{"formula": "strontium protactinium plutonium arsenide (Sr3Pa2PuAs6)", "sg": "C2/m", "xc": "r²SCAN+rVV10", "arsenic 4s occupation number per atom": 1.5, "normalized first moment of the occupied As 4s projected density of states about EF [eV]": -10.41, "arsenic 4p occupation number per atom": 4.0, "normalized first moment of the occupied As 4p projected density of states about EF [eV]": -2.41}
{"formula": "ordered Cd0.8Hg0.2S", "sg": "I-4m2", "xc": "SevenNet-l3i5 (machine-learned potential)", "remark": "without LO-TO splitting", "highest-frequency Γ mode without LO–TO splitting [cm^-1]": 269}
{"formula": "Ni4Pt4Cu5", "sg": "I4/m", "xc": "r²SCAN", "Ni magnetic moment [μ_B]": 0.89, "Pt magnetic moment [μ_B]": 0.18}
{"formula": "bismuth tungsten oxide (Bi3WO7)", "sg": "P1", "xc": "r²SCAN+U", "remark": "the magnetic order is undecided", "site magnetic moment (max.) [μ_B]": 0.41, "μ_0M_s [T]": 0.07, "energy of the lowest non-ferromagnetic order relative to the ferromagnetic state [meV per magnetic atom]": 0.0}
{"formula": "AlLa2Y intermetallic", "sg": "P4/mmm", "xc": "PET-OMAD-S (machine-learned potential)", "remark": "doubtful: it relaxed to a cell whose proportions differ from the given one's by over 8%", "c11 [GPa]": 67.89, "c12 [GPa]": 14.11, "c13 [GPa]": 34.95, "c33 [GPa]": 34.29, "c44 [GPa]": 25.96}
{"formula": "SnGe2Se3", "sg": "P3m1", "xc": "r²SCAN+rVV10", "electron effective mass [mₑ]": 0.24}
{"formula": "CuIn2AsTe2", "sg": "I-4m2", "xc": "r²SCAN+rVV10", "remark": "without LO-TO splitting", "highest-frequency Γ mode without LO–TO splitting [cm^-1]": 211}
{"formula": "monoclinic ZrO2", "case": "cadmium-on-zirconium substitution (Cd_Zr), under the most favorable growth conditions for the defect", "xc": "r²SCAN with HSE06 band edges", "remark": "further charges may be stable", "energy of formation for net charge 0 with the electron chemical potential at the VBM [eV]": 3.67, "energy of formation for net charge -2 with the electron chemical potential at the VBM [eV]": 6.01}
{"formula": "ordered Ba0.5Sr0.5ZnOTe", "sg": "P3m1", "xc": "r²SCAN shifted to the HSE06 gap", "direct-transition absorption onset at α = 1 × 10⁴ cm⁻¹ [eV]": 3.00, "theoretical absorption threshold measured from the band-gap energy [eV]": 0.03, "direct-transition absorption onset at α = 10 × 10⁴ cm⁻¹ [eV]": 3.43, "α_direct at λ = 589 nm [per μm]": 0.00, "limiting efficiency of a 0.5-micrometre-thick solar cell based on the direct absorption spectrum [%]": 4.5}
{"formula": "YCuSnTeSe2", "sg": "Cmcm", "xc": "r²SCAN + SOC", "valence-band spin splitting Δv [meV]": 0.00, "valence-band spin-splitting coefficient α [eV Å]": 0.00, "spin-orbit-induced spin splitting in the conduction band [meV]": 0.00, "coefficient α of the linear-in-k spin splitting in the conduction band [eV Å]": 0.00}
{"formula": "calcium iron vanadium oxide (Ca3Fe4V6O24)", "sg": "P-1", "xc": "a test of r²SCAN+U's magnetic order (no splitting calculated)", "average altermagnetic splitting ⟨ΔE⟩ from HSE06 [eV]": 0.000}
{"formula": "InSiTe3", "sg": "P-31m", "case": "As on Te's site, in the growth that favours it most", "xc": "r²SCAN+rVV10 with HSE06 band edges", "energy of formation for net charge 0 with the electron chemical potential at the VBM [eV]": 1.25, "energy of formation for net charge -1 with the electron chemical potential at the VBM [eV]": 1.27}